Simulation summary

When RhNi4 (I4/mmm) is calculated with r2SCAN, the magnetic moment is 0.79 μB per atom.
We ran r²SCAN+rVV10 on GdCeSe4S2 (Amm2) and found that its magnetic moment is 0.95 μB per atom.
When Y6GaSi2 (Immm) is calculated with r2SCAN, the magnetic moment is 0.00 μB per atom.
When AgYbSi (P-62m) is calculated with r2SCAN, the magnetic moment is 0.15 μB per atom.